Computed values

According to r2SCAN with spin–orbit coupling, positive charge carriers (holes) in Ag₅AsSe₄ (P1) (remark: The undoped crystal's own electrons and holes change the coefficient by 10 μV/K or more up to 10¹⁸ per cm³ at 900 K, and the second set's often at heavier doping and lower temperature too. Those values hang on the gap, and on giving electrons and holes the same relaxation time. r2SCAN usually makes a gap too narrow. HSE06 gives these bands a gap of 1.52 eV) has a thermopower at 300 K for a doping level of 1e+18 cm⁻³ of 539 μV K⁻¹, a thermopower at 300 K for a doping level of 1e+19 cm⁻³ of 343 μV K⁻¹, a thermopower at 300 K for a doping level of 1e+20 cm⁻³ of 161 μV K⁻¹ and a thermopower at 300 K for a doping level of 1e+21 cm⁻³ of 37 μV K⁻¹.
At the HSE06 with spin–orbit coupling level, n-type carriers in ordered Ba₁.₅Sr₀.₅NF (Cm) shows a thermopower at 300 K for a doping level of 1e+18 cm⁻³ of -523 μV K⁻¹, a thermopower at 300 K for a doping level of 1e+19 cm⁻³ of -328 μV K⁻¹, a thermopower at 300 K for a doping level of 1e+20 cm⁻³ of -153 μV K⁻¹ and a thermopower at 300 K for a doping level of 1e+21 cm⁻³ of -38 μV K⁻¹.
At the HSE06 with spin–orbit coupling level, positive charge carriers (holes) in CaSb₂Te₄ (R3̄m) shows a thermopower at 300 K for a doping level of 1e+18 cm⁻³ of 349 μV K⁻¹, a thermopower at 300 K for a doping level of 1e+19 cm⁻³ of 184 μV K⁻¹ and a thermopower at 300 K for a doping level of 1e+20 cm⁻³ of 82 μV K⁻¹.
According to r2SCAN with spin–orbit coupling, n-type carriers in ZnNdPO (R3̄m) has a thermopower at 300 K for a doping level of 1e+18 cm⁻³ of -604 μV K⁻¹, a thermopower at 300 K for a doping level of 1e+19 cm⁻³ of -406 μV K⁻¹, a thermopower at 300 K for a doping level of 1e+20 cm⁻³ of -212 μV K⁻¹ and a thermopower at 300 K for a doping level of 1e+21 cm⁻³ of -67 μV K⁻¹.
At the HSE06 with spin–orbit coupling level, electrons in Cu2HgSnS4 (I-42m) shows a thermopower at 300 K for a doping level of 1e+18 cm⁻³ of -224 μV K⁻¹, a thermopower at 300 K for a doping level of 1e+19 cm⁻³ of -79 μV K⁻¹ and a thermopower at 300 K for a doping level of 1e+20 cm⁻³ of -25 μV K⁻¹.
At the HSE06 with spin–orbit coupling level, n-type carriers in BiY₃O₆ (R3̄) (remark: The electrons are so heavy that they may hop rather than move in bands, which the calculation assumes) shows a thermopower at 300 K for a doping level of 1e+18 cm⁻³ of -718 μV K⁻¹, a thermopower at 300 K for a doping level of 1e+19 cm⁻³ of -520 μV K⁻¹, a thermopower at 300 K for a doping level of 1e+20 cm⁻³ of -322 μV K⁻¹ and a thermopower at 300 K for a doping level of 1e+21 cm⁻³ of -124 μV K⁻¹.
At the r2SCAN with spin–orbit coupling level, positive charge carriers (holes) in Ti₃La₂O₉ (P1̄) shows a thermopower at 300 K for a doping level of 1e+18 cm⁻³ of 694 μV K⁻¹, a thermopower at 300 K for a doping level of 1e+19 cm⁻³ of 496 μV K⁻¹, a thermopower at 300 K for a doping level of 1e+20 cm⁻³ of 298 μV K⁻¹ and a thermopower at 300 K for a doping level of 1e+21 cm⁻³ of 108 μV K⁻¹.
At the HSE06 with spin–orbit coupling level, n-type carriers in O1-NiO₂ shows a thermopower at 300 K for a doping level of 1e+18 cm⁻³ of -627 μV K⁻¹, a thermopower at 300 K for a doping level of 1e+19 cm⁻³ of -430 μV K⁻¹, a thermopower at 300 K for a doping level of 1e+20 cm⁻³ of -237 μV K⁻¹ and a thermopower at 300 K for a doping level of 1e+21 cm⁻³ of -88 μV K⁻¹.
According to r2SCAN with spin–orbit coupling, n-type carriers in AlAgSe₂ (P4̄m2) has a thermopower at 300 K for a doping level of 1e+18 cm⁻³ of -266 μV K⁻¹, a thermopower at 300 K for a doping level of 1e+19 cm⁻³ of -102 μV K⁻¹ and a thermopower at 300 K for a doping level of 1e+20 cm⁻³ of -27 μV K⁻¹.
According to HSE06 with spin–orbit coupling, positive charge carriers (holes) in NbAlO₄ (P2/c) has a thermopower at 300 K for a doping level of 1e+18 cm⁻³ of 689 μV K⁻¹, a thermopower at 300 K for a doping level of 1e+19 cm⁻³ of 491 μV K⁻¹, a thermopower at 300 K for a doping level of 1e+20 cm⁻³ of 298 μV K⁻¹ and a thermopower at 300 K for a doping level of 1e+21 cm⁻³ of 128 μV K⁻¹.
According to r2SCAN with spin–orbit coupling, n-type carriers in Ba₃InB₃O₉ (R3̄) has a thermopower at 300 K for a doping level of 1e+18 cm⁻³ of -438 μV K⁻¹, a thermopower at 300 K for a doping level of 1e+19 cm⁻³ of -245 μV K⁻¹, a thermopower at 300 K for a doping level of 1e+20 cm⁻³ of -87 μV K⁻¹ and a thermopower at 300 K for a doping level of 1e+21 cm⁻³ of -15 μV K⁻¹.
At the HSE06 with spin–orbit coupling level, n-type carriers in ordered CuIn₀.₅Ga₀.₅O₂ (P3̄m1) shows a thermopower at 300 K for a doping level of 1e+18 cm⁻³ of -392 μV K⁻¹, a thermopower at 300 K for a doping level of 1e+19 cm⁻³ of -202 μV K⁻¹ and a thermopower at 300 K for a doping level of 1e+20 cm⁻³ of -62 μV K⁻¹.
At the r2SCAN with spin–orbit coupling level, electrons in Bi2OSe2 (Cmc21) (remark: The undoped crystal's own electrons and holes change the coefficient by 10 μV/K or more up to 10¹⁸ per cm³ at 900 K, and the second set's often at heavier doping and lower temperature too. Those values hang on the gap, and on giving electrons and holes the same relaxation time. r2SCAN usually makes a gap too narrow. HSE06 gives these bands a gap of 0.79 eV) shows a thermopower at 300 K for a doping level of 1e+18 cm⁻³ of -313 μV K⁻¹, a thermopower at 300 K for a doping level of 1e+19 cm⁻³ of -138 μV K⁻¹ and a thermopower at 300 K for a doping level of 1e+20 cm⁻³ of -42 μV K⁻¹.
According to HSE06 with spin–orbit coupling, n-type carriers in Bi₆GeTe₁₀ (R3̄m) has a thermopower at 300 K for a doping level of 1e+18 cm⁻³ of -94 μV K⁻¹, a thermopower at 300 K for a doping level of 1e+19 cm⁻³ of -130 μV K⁻¹ and a thermopower at 300 K for a doping level of 1e+20 cm⁻³ of -55 μV K⁻¹.
At the HSE06 with spin–orbit coupling level, positive charge carriers (holes) in calcite CaCO₃ (R3̄c) shows a thermopower at 300 K for a doping level of 1e+18 cm⁻³ of 763 μV K⁻¹, a thermopower at 300 K for a doping level of 1e+19 cm⁻³ of 565 μV K⁻¹, a thermopower at 300 K for a doping level of 1e+20 cm⁻³ of 367 μV K⁻¹ and a thermopower at 300 K for a doping level of 1e+21 cm⁻³ of 178 μV K⁻¹.
According to HSE06 with spin–orbit coupling, n-type carriers in WBi₂O₆ (Aea2) has a thermopower at 300 K for a doping level of 1e+18 cm⁻³ of -545 μV K⁻¹, a thermopower at 300 K for a doping level of 1e+19 cm⁻³ of -348 μV K⁻¹, a thermopower at 300 K for a doping level of 1e+20 cm⁻³ of -162 μV K⁻¹ and a thermopower at 300 K for a doping level of 1e+21 cm⁻³ of -34 μV K⁻¹.
According to r2SCAN with spin–orbit coupling, n-type carriers in Na₂Ba₂B₁₀O₁₉H₂ (C2) has a thermopower at 300 K for a doping level of 1e+18 cm⁻³ of -438 μV K⁻¹, a thermopower at 300 K for a doping level of 1e+19 cm⁻³ of -245 μV K⁻¹, a thermopower at 300 K for a doping level of 1e+20 cm⁻³ of -87 μV K⁻¹ and a thermopower at 300 K for a doping level of 1e+21 cm⁻³ of -18 μV K⁻¹.
According to HSE06 with spin–orbit coupling, n-type carriers in HgMg₂Te₃ (Cc) has a thermopower at 300 K for a doping level of 1e+18 cm⁻³ of -260 μV K⁻¹, a thermopower at 300 K for a doping level of 1e+19 cm⁻³ of -99 μV K⁻¹ and a thermopower at 300 K for a doping level of 1e+20 cm⁻³ of -28 μV K⁻¹.
According to r2SCAN with spin–orbit coupling, holes in As2O5 (P212121) (remark: The holes are so heavy that they may hop rather than move in bands, which the calculation assumes) has a thermopower at 300 K for a doping level of 1e+18 cm⁻³ of 749 μV K⁻¹, a thermopower at 300 K for a doping level of 1e+19 cm⁻³ of 551 μV K⁻¹, a thermopower at 300 K for a doping level of 1e+20 cm⁻³ of 353 μV K⁻¹ and a thermopower at 300 K for a doping level of 1e+21 cm⁻³ of 159 μV K⁻¹.
According to HSE06 with spin–orbit coupling, n-type carriers in TaSrF₇ (P2₁/m) (remark: The electrons are so heavy that they may hop rather than move in bands, which the calculation assumes) has a thermopower at 300 K for a doping level of 1e+18 cm⁻³ of -792 μV K⁻¹, a thermopower at 300 K for a doping level of 1e+19 cm⁻³ of -594 μV K⁻¹, a thermopower at 300 K for a doping level of 1e+20 cm⁻³ of -396 μV K⁻¹ and a thermopower at 300 K for a doping level of 1e+21 cm⁻³ of -195 μV K⁻¹.
According to r2SCAN with spin–orbit coupling, positive charge carriers (holes) in Bi₂CaBa₂ (Cmc2₁) (remark: The undoped crystal's own electrons and holes change the coefficient by 10 μV/K or more up to 10¹⁸ per cm³ at 900 K, and the second set's often at heavier doping and lower temperature too. Those values hang on the gap, and on giving electrons and holes the same relaxation time. r2SCAN usually makes a gap too narrow) has a thermopower at 300 K for a doping level of 1e+18 cm⁻³ of 485 μV K⁻¹, a thermopower at 300 K for a doping level of 1e+19 cm⁻³ of 290 μV K⁻¹, a thermopower at 300 K for a doping level of 1e+20 cm⁻³ of 118 μV K⁻¹ and a thermopower at 300 K for a doping level of 1e+21 cm⁻³ of 33 μV K⁻¹.
According to HSE06 with spin–orbit coupling, holes in BaAg2SiTe3S (Cm) has a thermopower at 300 K for a doping level of 1e+18 cm⁻³ of 384 μV K⁻¹, a thermopower at 300 K for a doping level of 1e+19 cm⁻³ of 194 μV K⁻¹, a thermopower at 300 K for a doping level of 1e+20 cm⁻³ of 60 μV K⁻¹ and a thermopower at 300 K for a doping level of 1e+21 cm⁻³ of 37 μV K⁻¹.
According to r2SCAN with spin–orbit coupling, holes in Li2B2Se5 (C2/c) has a thermopower at 300 K for a doping level of 1e+18 cm⁻³ of 504 μV K⁻¹, a thermopower at 300 K for a doping level of 1e+19 cm⁻³ of 309 μV K⁻¹, a thermopower at 300 K for a doping level of 1e+20 cm⁻³ of 149 μV K⁻¹ and a thermopower at 300 K for a doping level of 1e+21 cm⁻³ of 85 μV K⁻¹.
According to HSE06 with spin–orbit coupling, electrons in YCl3 (C2/m) has a thermopower at 300 K for a doping level of 1e+18 cm⁻³ of -624 μV K⁻¹, a thermopower at 300 K for a doping level of 1e+19 cm⁻³ of -427 μV K⁻¹, a thermopower at 300 K for a doping level of 1e+20 cm⁻³ of -243 μV K⁻¹ and a thermopower at 300 K for a doping level of 1e+21 cm⁻³ of -90 μV K⁻¹.
According to r2SCAN with spin–orbit coupling, n-type carriers in Zr₂ZnBaN₄ (Cmcm) (remark: The undoped crystal's own electrons and holes change the coefficient by 10 μV/K or more up to 10¹⁸ per cm³ at 900 K, and the second set's often at heavier doping and lower temperature too. Those values hang on the gap, and on giving electrons and holes the same relaxation time. r2SCAN usually makes a gap too narrow. HSE06 gives these bands a gap of 1.49 eV) has a thermopower at 300 K for a doping level of 1e+18 cm⁻³ of -427 μV K⁻¹, a thermopower at 300 K for a doping level of 1e+19 cm⁻³ of -234 μV K⁻¹, a thermopower at 300 K for a doping level of 1e+20 cm⁻³ of -82 μV K⁻¹ and a thermopower at 300 K for a doping level of 1e+21 cm⁻³ of -23 μV K⁻¹.
According to r2SCAN with spin–orbit coupling, n-type carriers in In₂CaAs₂ (R3̄m) (remark: The undoped crystal's own electrons and holes change the coefficient by 10 μV/K or more up to 10¹⁸ per cm³ at 600 K and up to 10¹⁹ at 900 K, and the second set's often at heavier doping and lower temperature too. Those values hang on the gap, and on giving electrons and holes the same relaxation time. r2SCAN usually makes a gap too narrow. HSE06 gives these bands a gap of 0.44 eV) has a thermopower at 300 K for a doping level of 1e+19 cm⁻³ of -120 μV K⁻¹ and a thermopower at 300 K for a doping level of 1e+20 cm⁻³ of -65 μV K⁻¹.
According to HSE06 with spin–orbit coupling, positive charge carriers (holes) in Ag₃PS₄ (P4̄3n) has a thermopower at 300 K for a doping level of 1e+18 cm⁻³ of 619 μV K⁻¹, a thermopower at 300 K for a doping level of 1e+19 cm⁻³ of 421 μV K⁻¹, a thermopower at 300 K for a doping level of 1e+20 cm⁻³ of 230 μV K⁻¹ and a thermopower at 300 K for a doping level of 1e+21 cm⁻³ of 80 μV K⁻¹.
At the r2SCAN with spin–orbit coupling level, n-type carriers in SnSe₅ (C2/m) (remark: The undoped crystal's own electrons and holes change the coefficient by 10 μV/K or more up to 10¹⁸ per cm³ at 600 K and up to 10¹⁹ at 900 K, and the second set's often at heavier doping and lower temperature too. Those values hang on the gap, and on giving electrons and holes the same relaxation time. r2SCAN usually makes a gap too narrow. HSE06 gives these bands a gap of 0.76 eV) shows a thermopower at 300 K for a doping level of 1e+18 cm⁻³ of -409 μV K⁻¹, a thermopower at 300 K for a doping level of 1e+19 cm⁻³ of -219 μV K⁻¹, a thermopower at 300 K for a doping level of 1e+20 cm⁻³ of -84 μV K⁻¹ and a thermopower at 300 K for a doping level of 1e+21 cm⁻³ of -28 μV K⁻¹.
According to r2SCAN with spin–orbit coupling, n-type carriers in MoAl₂O₆ (P4₂/mnm) (remark: The undoped crystal's own electrons and holes change the coefficient by 10 μV/K or more up to 10¹⁸ per cm³ at 900 K, and the second set's often at heavier doping and lower temperature too. Those values hang on the gap, and on giving electrons and holes the same relaxation time. r2SCAN usually makes a gap too narrow. HSE06 gives these bands a gap of 2.21 eV) has a thermopower at 300 K for a doping level of 1e+18 cm⁻³ of -523 μV K⁻¹, a thermopower at 300 K for a doping level of 1e+19 cm⁻³ of -327 μV K⁻¹, a thermopower at 300 K for a doping level of 1e+20 cm⁻³ of -148 μV K⁻¹ and a thermopower at 300 K for a doping level of 1e+21 cm⁻³ of -43 μV K⁻¹.
At the HSE06 with spin–orbit coupling level, positive charge carriers (holes) in palmierite-type Nb₂Ba₃O₈ (R3̄m) shows a thermopower at 300 K for a doping level of 1e+18 cm⁻³ of 789 μV K⁻¹, a thermopower at 300 K for a doping level of 1e+19 cm⁻³ of 590 μV K⁻¹, a thermopower at 300 K for a doping level of 1e+20 cm⁻³ of 392 μV K⁻¹ and a thermopower at 300 K for a doping level of 1e+21 cm⁻³ of 194 μV K⁻¹.
According to HSE06 with spin–orbit coupling, positive charge carriers (holes) in GaHg₂AgS₄ (I4̄2m) has a thermopower at 300 K for a doping level of 1e+18 cm⁻³ of 592 μV K⁻¹, a thermopower at 300 K for a doping level of 1e+19 cm⁻³ of 395 μV K⁻¹, a thermopower at 300 K for a doping level of 1e+20 cm⁻³ of 211 μV K⁻¹ and a thermopower at 300 K for a doping level of 1e+21 cm⁻³ of 82 μV K⁻¹.
At the HSE06 with spin–orbit coupling level, n-type carriers in TiAg₂F₆ (P3̄1m) (remark: The electrons are so heavy that they may hop rather than move in bands, which the calculation assumes) shows a thermopower at 300 K for a doping level of 1e+18 cm⁻³ of -782 μV K⁻¹, a thermopower at 300 K for a doping level of 1e+19 cm⁻³ of -584 μV K⁻¹, a thermopower at 300 K for a doping level of 1e+20 cm⁻³ of -390 μV K⁻¹ and a thermopower at 300 K for a doping level of 1e+21 cm⁻³ of -215 μV K⁻¹.